First-principles data

revPBE+D3 predicts that rhombohedral tetraboron carbide in R3̄m, #166 has a c33 of 530 GPa, a c44 of 145 GPa and a c66 of 194 GPa.
rev-vdW-DF2 gives rock-salt barium monoselenide in Fm3̄m, #225 a c33 of 92.4 GPa, a c44 of 15.1 GPa and a c66 of 15.1 GPa.